First-principles data

When Hf3UN4 in Pm-3m is calculated with MACE-MPA-0 (machine-learned potential), the conventional cell volume (8 atoms) is 99.26 Å³ and the volume per atom is 12.41 Å³. When Ba2BiTaO6 in R-3 is calculated with vdW-DF2, the conventional cell volume (hexagonal axes) is 515.5 Å³, the number of atoms in the cell is 30 and the volume per atom is 17.18 Å³. When Au2Cu4Sn3 in C2/m is calculated with PET-OMAD-S (machine-learned potential), the conventional cell volume is 313.2 Å³ and the number of atoms in the cell is 18. When Zn2Pb2Bi3As in C2 is calculated with SG4, the conventional cell volume (16 atoms) is 520.4 Å³ and the volume per atom is 32.53 Å³. We ran GFN1-xTB (tight binding) on Sn8Ge7C in F-43m and found that its conventional cell volume (Z = 4) is 1661 Å³. When iron phosphate in Cc is calculated with r2SCAN+U, the conventional cell volume is 345.8 Å³, the number of formula units Z is 4 and the volume per atom is 14.41 Å³. We ran DFT (r2SCAN) on Nb2Mo3 in C2/m and found that its conventional cell volume (10 atoms) is 164.5 Å³. When PbGe9Si2 in P3m1 is calculated with DFT (r2SCAN), the conventional cell volume (Z = 1) is 283.2 Å³ and the volume per atom is 23.60 Å³. We ran r2SCAN+D3(BJ) on Hf3S2Se2Te2 in C2/m and found that its conventional cell volume is 483.2 Å³ and its number of atoms in the cell is 18. We ran SevenNet-0 (machine-learned potential) on KAu3S2 in P-3m1 and found that its conventional cell volume is 177.7 Å³ and its number of formula units Z is 1. When NaPt3Si2 in Imma is calculated with DFT (r2SCAN), the conventional cell volume (Z = 4) is 397.7 Å³ and the volume per atom is 16.57 Å³. When ZrSnO4 in P21 is calculated with DFT (PBE), the conventional cell volume is 338.9 Å³ and the number of formula units Z is 2. We ran DFT (r2SCAN) on Rb4LiAgO4 in C2/m and found that its conventional cell volume (Z = 2) is 356.4 Å³ and its volume per atom is 17.82 Å³. When Hf2TiGeC4 in P3m1 is calculated with WC, the conventional cell volume (Z = 1) is 113.2 Å³. When magnesium hydride in Pbca is calculated with r2SCAN+rVV10, the conventional cell volume is 213.1 Å³, the number of atoms in the cell is 24 and the volume per atom is 8.880 Å³. We ran DFT (r2SCAN) on NiPt3Cu4 in Immm and found that its conventional cell volume is 207.0 Å³, its number of formula units Z is 2 and its volume per atom is 12.94 Å³. When K6MgO4 in P63mc is calculated with r2SCAN+rVV10, the conventional cell volume is 398.6 Å³ and the number of atoms in the cell is 22. When Ag in Fm-3m is calculated with DFT (PBEsol), the conventional cell volume is 66.62 Å³ and the number of atoms in the cell is 4. We ran revPBE on Ta2CSi in R-3m and found that its conventional cell volume (hexagonal axes) is 171.7 Å³ and its number of formula units Z is 3. When ordered W0.5Mo0.5S2 in P-6m2 is calculated with MACE-MPA-0+D3(BJ) (machine-learned potential), the conventional cell volume is 107.2 Å³, the number of atoms in the cell is 6 and the volume per atom is 17.87 Å³. We ran mBEEF on Pt2Mo-type MoNi2 and found that its conventional cell volume (Z = 2) is 71.16 Å³. When Zr2Ni in I4/mcm is calculated with MACE-MPA-0 (machine-learned potential), the conventional cell volume (Z = 4) is 224.4 Å³. When CaAl2Te4 in P4/nbm is calculated with MACE-MPA-0 (machine-learned potential), the conventional cell volume is 456.9 Å³ and the number of atoms in the cell is 14. We ran optB88-vdW on SrCu4P2 in R-3m and found that its conventional cell volume (hexagonal axes) is 336.4 Å³ and its number of atoms in the cell is 21. We ran DFT (r2SCAN) on Ga2O3 in P-4m2 and found that its conventional cell volume (5 atoms) is 55.96 Å³. When W2S3Se in P3m1 is calculated with PBE+D3(BJ), the conventional cell volume is 107.9 Å³ and the number of formula units Z is 1. When nickel diantimonide in Pa-3 is calculated with SevenNet-0 (machine-learned potential), the conventional cell volume (12 atoms) is 252.3 Å³. We ran PBEsol+D3(BJ) on vacancy-ordered double perovskite cesium hexachlorostannate and found that its conventional cell volume (Z = 4) is 1015 Å³ and its volume per atom is 28.18 Å³. We ran MACE-MPA-0 (machine-learned potential) on Co2NiCu2Al5 in Cm and found that its conventional cell volume is 267.0 Å³ and its number of atoms in the cell is 20. We ran DFT (r2SCAN) on Sc3Ti3N5 in C2/m and found that its conventional cell volume (Z = 4) is 499.4 Å³. When ZnCdIn4O8 in F-43m is calculated with MACE-MPA-0 (machine-learned potential), the conventional cell volume (56 atoms) is 776.1 Å³. We ran PET-OMat-S+D3(BJ) (machine-learned potential) on In4As3P in P-43m and found that its conventional cell volume is 222.6 Å³, its number of formula units Z is 1 and its volume per atom is 27.82 Å³.